DFT results

When MoZnN$_{2}$ in P6$_{3}$/mmc is calculated with DFT (r2SCAN), the unit cell volume (8 atoms) is 78.15 Å³. We ran DFT (r2SCAN) on tetragonal scheelite BVO in I4$_{1}$/a and found that its volume of the conventional unit cell (Z = 4) is 304.8 Å³. When Ag$_{10}$Te in P4/nmm is calculated with r2SCAN+rVV10, the volume of the conventional unit cell is 399.1 Å³ and the number of formula units Z is 2. We ran DFT (r2SCAN) on BaGe2 in R-3m and found that its volume of the conventional unit cell (hexagonal axes) is 265.8 Å³ and its number of formula units Z is 3.